When Sr3Au9Ge2 (space group Pnnm) is calculated with r2SCAN meta-GGA, the enthalpy of formation is -0.57 eV/atom.
We ran r2SCAN meta-GGA on LaRuIrP2 (space group I-4m2) and found that its Vzz(La) is -3.00 ×10²¹ V/m², its ηQ(La) is 0.00, its unsigned quadrupole coupling constant (QCC) of La is 14.9 MHz, its highest La NQR frequency is 3.20 MHz and its ηQ(Ru) is 0.00.
We ran r2SCAN meta-GGA on Ag2Sb2MnSe6 (space group C2) (C2 order with 67% unlike pairs) and found that its net spin moment is 0.37 μ_B/atom.
When ordered Ga0.4Al0.6As (space group Imm2) is calculated with DD-r²SCANH, the calculated minimum direct band gap is 2.241 eV.